Computed values

hexagonal ordered CaTe0.5Se0.5 [P6_3/mmc, No. 194], (21-30)-oriented surface by r2SCAN+rVV10 => surface energy σ 0.75 J/m^2
tetragonal SnNiZr10Sb4 [I422, No. 97], (001)-oriented surface, without spin polarization by DFT-r2SCAN => surface energy σ 1.54 J/m^2